When tetragonal Y₄Pt (I4/m) is calculated with DFT-r2SCAN, the mean Bader basin volume (Y) is 26.3 Å³ and the mean Bader basin volume (Pt) is 37.6 Å³.

When InSn2Bi (Pmmn) is calculated with r²SCAN+rVV10, the mean Bader basin volume (In) is 25.0 Å³, the mean Bader basin volume (Sn) is 27.8 Å³ and the mean Bader basin volume (Bi) is 31.9 Å³.

When Ca2Ag5Zn2 (P4/mmm) is calculated with DFT-r2SCAN, the mean Bader basin volume (Ca) is 14.0 Å³, the mean Bader basin volume (Ag) is 23.0 Å³ and the mean Bader basin volume (Zn) is 19.2 Å³.

When tetragonal LaIrAs (I4₁md) is calculated with DFT-r2SCAN, the mean Bader basin volume (La) is 20.9 Å³, the mean Bader basin volume (Ir) is 24.6 Å³ and the mean Bader basin volume (As) is 21.0 Å³.

We ran r²SCAN+rVV10 on C8H28AgBiBr8N4 (P-1) and found that its mean Bader basin volume (Ag) is 20.4 Å³, its mean Bader basin volume (Bi) is 21.7 Å³, its mean Bader basin volume (C) is 8.4 Å³, its mean Bader basin volume (N) is 13.2 Å³, its mean Bader basin volume (H) is 5.0 Å³ and its mean Bader basin volume (Br) is 38.7 Å³.

We ran DFT-r2SCAN on hexagonal TiCrIr₂B₂ (P6̄2m) and found that its mean Bader basin volume (Ti) is 8.6 Å³, its mean Bader basin volume (Cr) is 8.8 Å³, its mean Bader basin volume (Ir) is 17.4 Å³ and its mean Bader basin volume (B) is 7.8 Å³.

We ran r²SCAN+rVV10 on rhombohedral RbAuI₂ (R3̄m) and found that its mean Bader basin volume (Rb) is 30.4 Å³, its mean Bader basin volume (Au) is 37.5 Å³ and its mean Bader basin volume (I) is 53.1 Å³.

We ran DFT-r2SCAN on rhombohedral Na₂Pt(BO₃)₂ (R3̄) and found that its mean Bader basin volume (Na) is 7.8 Å³, its mean Bader basin volume (Pt) is 12.3 Å³, its mean Bader basin volume (B) is 1.6 Å³ and its mean Bader basin volume (O) is 13.6 Å³.

When SrS2 (I4/mcm) is calculated with DFT-r2SCAN, the mean Bader basin volume (Sr) is 18.5 Å³ and the mean Bader basin volume (S) is 26.8 Å³.

We ran DFT-r2SCAN on hexagonal Hf₃Ti₂Al₃ (P6₃/mcm) and found that its mean Bader basin volume (Hf) is 18.8 Å³, its mean Bader basin volume (Ti) is 12.9 Å³ and its mean Bader basin volume (Al) is 22.4 Å³.

When orthorhombic Ba₃CrN₄ (Pnma) is calculated with DFT-r2SCAN, the mean Bader basin volume (Ba) is 24.0 Å³, the mean Bader basin volume (Cr) is 7.6 Å³ and the mean Bader basin volume (N) is 16.7 Å³.

We ran DFT-r2SCAN on orthorhombic AgAuF₃ (Pmmn) and found that its mean Bader basin volume (Ag) is 19.5 Å³, its mean Bader basin volume (Au) is 17.3 Å³ and its mean Bader basin volume (F) is 12.6 Å³.

We ran DFT-r2SCAN on orthorhombic Ca₃In₂Ga₉ (Immm) and found that its mean Bader basin volume (Ca) is 14.7 Å³, its mean Bader basin volume (In) is 24.9 Å³ and its mean Bader basin volume (Ga) is 22.3 Å³.

We ran DFT-r2SCAN on orthorhombic Sr₆RhGa (Amm2) and found that its mean Bader basin volume (Sr) is 44.0 Å³, its mean Bader basin volume (Rh) is 40.1 Å³ and its mean Bader basin volume (Ga) is 39.1 Å³.

When monoclinic Rb₂MnP₄O₁₂ (P2₁/c) is calculated with r²SCAN+U, the mean Bader basin volume (Rb) is 26.5 Å³, the mean Bader basin volume (Mn) is 10.2 Å³, the mean Bader basin volume (P) is 2.9 Å³ and the mean Bader basin volume (O) is 16.7 Å³.

We ran DFT-r2SCAN on trigonal Ca₉Sn₃O₂ (P3̄m1) and found that its mean Bader basin volume (Ca) is 15.4 Å³, its mean Bader basin volume (Sn) is 55.3 Å³ and its mean Bader basin volume (O) is 16.2 Å³.

When rhombohedral La₃Mn₂Sb₃O₁₄ (R3̄m) is calculated with r²SCAN+U, the mean Bader basin volume (La) is 17.9 Å³, the mean Bader basin volume (Mn) is 10.9 Å³, the mean Bader basin volume (Sb) is 9.1 Å³ and the mean Bader basin volume (O) is 13.7 Å³.

We ran DFT-r2SCAN on V4W4Mo3 (C2/m) and found that its mean Bader basin volume (V) is 10.9 Å³, its mean Bader basin volume (W) is 17.7 Å³ and its mean Bader basin volume (Mo) is 16.4 Å³.

We ran DFT-r2SCAN on YMg9Cu3 (C2/m) and found that its mean Bader basin volume (Y) is 21.0 Å³, its mean Bader basin volume (Mg) is 10.6 Å³ and its mean Bader basin volume (Cu) is 46.2 Å³.

We ran r²SCAN+U on rhombohedral Sr₇CaMnFe₇O₂₄ (R3m) and found that its mean Bader basin volume (Sr) is 15.0 Å³, its mean Bader basin volume (Ca) is 11.9 Å³, its mean Bader basin volume (Mn) is 6.6 Å³, its mean Bader basin volume (Fe) is 6.6 Å³ and its mean Bader basin volume (O) is 11.8 Å³.

We ran r²SCAN+U on monoclinic Co₄AmO₈ (C2/m) and found that its mean Bader basin volume (Co) is 7.1 Å³, its mean Bader basin volume (Am) is 17.5 Å³ and its mean Bader basin volume (O) is 12.3 Å³.

We ran DFT-r2SCAN on tetragonal Sr₂Co₄GaSi₃ (P4mm) and found that its mean Bader basin volume (Sr) is 17.6 Å³, its mean Bader basin volume (Co) is 15.1 Å³, its mean Bader basin volume (Ga) is 18.6 Å³ and its mean Bader basin volume (Si) is 18.2 Å³.

When rhombohedral Ba₃V₂S₈ (R3̄m) is calculated with r²SCAN+rVV10, the mean Bader basin volume (Ba) is 26.6 Å³, the mean Bader basin volume (V) is 9.5 Å³ and the mean Bader basin volume (S) is 29.6 Å³.

When Sc6Si2Te3Se (C2/m) is calculated with DFT-r2SCAN, the mean Bader basin volume (Sc) is 11.9 Å³, the mean Bader basin volume (Si) is 31.7 Å³, the mean Bader basin volume (Te) is 36.9 Å³ and the mean Bader basin volume (Se) is 30.4 Å³.

We ran r²SCAN+rVV10 on orthorhombic Rb₂AgCl₃ (Pnma) and found that its mean Bader basin volume (Rb) is 26.9 Å³, its mean Bader basin volume (Ag) is 22.6 Å³ and its mean Bader basin volume (Cl) is 32.9 Å³.

When rhombohedral CaNiIr₂Al₄ (R3̄m) is calculated with DFT-r2SCAN, the mean Bader basin volume (Ca) is 14.9 Å³, the mean Bader basin volume (Ni) is 14.4 Å³, the mean Bader basin volume (Ir) is 34.7 Å³ and the mean Bader basin volume (Al) is 8.6 Å³.

We ran DFT-r2SCAN on TiTa3N4 (Pm-3m) and found that its mean Bader basin volume (Ti) is 8.2 Å³, its mean Bader basin volume (Ta) is 10.8 Å³ and its mean Bader basin volume (N) is 10.6 Å³.

When monoclinic RaSrGdBiO₆ (C2/c) is calculated with DFT-r2SCAN, the mean Bader basin volume (Ra) is 25.6 Å³, the mean Bader basin volume (Sr) is 18.1 Å³, the mean Bader basin volume (Gd) is 14.1 Å³, the mean Bader basin volume (Bi) is 12.3 Å³ and the mean Bader basin volume (O) is 15.0 Å³.

We ran DFT-r2SCAN on rhombohedral Am₆ZrO₁₂ (R3̄) and found that its mean Bader basin volume (Am) is 17.1 Å³, its mean Bader basin volume (Zr) is 10.4 Å³ and its mean Bader basin volume (O) is 13.7 Å³.

We ran DFT-r2SCAN on orthorhombic Al₄Sb₂O₉ (Pbam) and found that its mean Bader basin volume (Al) is 3.4 Å³, its mean Bader basin volume (Sb) is 18.4 Å³ and its mean Bader basin volume (O) is 13.9 Å³.

When monoclinic BiGaTe (Cm) is calculated with r²SCAN+rVV10, the mean Bader basin volume (Bi) is 43.0 Å³, the mean Bader basin volume (Ga) is 20.2 Å³ and the mean Bader basin volume (Te) is 41.4 Å³.

When Y5Ru4Cu (P4/mmm) is calculated with DFT-r2SCAN, the mean Bader basin volume (Y) is 14.8 Å³, the mean Bader basin volume (Ru) is 25.2 Å³ and the mean Bader basin volume (Cu) is 23.3 Å³.